Simulation summary

Compound	Space group	Theory	Result	experimental value
Ba2 H6 O6 Pd1	P21/c	HSE06	calculated minimum vertical gap between the valence and conduction bands 4.29 eV; calculated electronic band gap Eg with SOC included 4.15 eV	-
PbCu6O2(SeO3)2Cl5	C2/m	HSE06	calculated minimum vertical gap between the valence and conduction bands 2.44 eV; calculated electronic band gap Eg with SOC included 2.33 eV	-
Br6 Pb1 Zr1	C2/m	r2SCAN+rVV10	calculated minimum vertical gap between the valence and conduction bands 2.71 eV; calculated electronic band gap Eg with SOC included 2.49 eV	-
lithium tetrachloroaluminate	P21/c	HSE06	calculated minimum vertical gap between the valence and conduction bands 7.10 eV; calculated electronic band gap Eg with SOC included 7.07 eV	-
F6 Fe1 Li2 Mg1	P1	HSE06	calculated minimum vertical gap between the valence and conduction bands 4.39 eV	-
CaCo2O4	Pnma	HSE06	calculated minimum vertical gap between the valence and conduction bands 3.55 eV; calculated electronic band gap Eg with SOC included 3.55 eV	-
C13H9AlBCl6N	P-1	r2SCAN+rVV10	calculated minimum vertical gap between the valence and conduction bands 1.97 eV	-
Ca1 H2 O4 Sr1	P2/m	HSE06	calculated minimum vertical gap between the valence and conduction bands 4.80 eV; calculated electronic band gap Eg with SOC included 4.79 eV	-
Ac1 As1	Fm-3m	LAK	calculated minimum vertical gap between the valence and conduction bands 0.85 eV	-
CuAlSi2As4	Pc	HSE06	calculated minimum vertical gap between the valence and conduction bands 1.58 eV	-
Ba1 La1 Li1 S3	Pnma	HSE06	calculated minimum vertical gap between the valence and conduction bands 2.70 eV; calculated electronic band gap Eg with SOC included 2.67 eV	-
Mg3B7O13F	R3c	r2SCAN	calculated minimum vertical gap between the valence and conduction bands 5.85 eV	-
UO2(NO3)2·6H2O	Cmc21	r2SCAN+rVV10	calculated minimum vertical gap between the valence and conduction bands 2.96 eV; calculated electronic band gap Eg with SOC included 2.63 eV	-
Bi2 Ga1 Li1 Rb2	Ibam	HSE06	calculated minimum vertical gap between the valence and conduction bands 0.82 eV; calculated electronic band gap Eg with SOC included 0.19 eV; calculated direct gap Eg,dir with spin-orbit coupling included 0.22 eV	-
C10H8AgCuN5O8	P-1	HSE06	calculated minimum vertical gap between the valence and conduction bands 3.02 eV	-
cubic spinel cobalt ferrite	-	HSE06	calculated minimum vertical gap between the valence and conduction bands 2.45 eV; crystallographic density Dx 5.20 g/cm³; energy above the convex hull of competing phases 9 meV per atom	density = 5.23 g/cm³